Simulation summary

KCdPuCl6 in P-31c; r2SCAN+rVV10; net magnetization: 0.56 Bohr magnetons per atom
CdSiTe3 in C2/m; r2SCAN+rVV10; net magnetization: 0.00 Bohr magnetons per atom
LuFe6Sn6 in P6/mmm; r²SCAN; net magnetization: 0.00 Bohr magnetons per atom
Co3Be in P4/mmm; r²SCAN; net magnetization: 1.23 Bohr magnetons per atom